compound & symmetry & theory & result \\
\hline
Sr2PO4I & P21/c & r2SCAN & unit cell volume (Z = 4) 639.4 Å³ \\
Zr6Al2GaN3 & C2/m & PBEsol & cell volume V (Z = 2) 383.4 Å³ \\
NbHf4N5 & I4/mmm & PBEsol & cell volume V (Z = 2) 223.3 Å³; volume per atom 11.16 Å³ \\
Al3AsS3 & R3m & MACE-MPA-0 (machine-learned potential) & unit-cell volume (hexagonal axes) 430.2 Å³; number of atoms in the cell 21 \\
Mo3W2Nb4 & P-3m1 & r2SCAN & cell volume V (Z = 1) 149.6 Å³ \\
hcp W & - & r2SCAN & unit cell volume 32.58 Å³; number of atoms in the cell 2 \\
ZnAgAuHf & F-43m & WC & unit cell volume 270.7 Å³; number of formula units Z 4; volume per atom 16.92 Å³ \\
α-Ta2C & - & PBEsol & unit cell volume 40.92 Å³; number of atoms in the cell 3 \\
MoO3 & Pc & r2SCAN & cell volume V 217.1 Å³; number of formula units Z 4 \\
AlWB MAB phase & - & PBE & volume of the conventional unit cell (12 atoms) 140.7 Å³ \\
W3Se4S2 & P-6m2 & rev-vdW-DF2 & volume of the unit cell (Z = 1) 250.5 Å³; volume per atom 27.83 Å³ \\
CuZrMg2 & P4/mmm & SevenNet-l3i5 (machine-learned potential) & unit cell volume 74.81 Å³; number of atoms in the cell 4 \\